First-principles data

1. ZrHfNiSi3 [Amm2]: PET-OMat-S (machine-learned potential) unit cell volume 194.4 Å³, number of atoms in the cell 12
2. NaMnCrO4 [P4122]: r2SCAN+U conventional cell volume (28 atoms) 304.9 Å³
3. NiPd [P-6m2]: PBE volume of the conventional unit cell (Z = 1) 26.88 Å³, volume per atom 13.44 Å³
4. GaSnBi [I4mm]: PBEsol cell volume (6 atoms) 149.3 Å³, volume per atom 24.88 Å³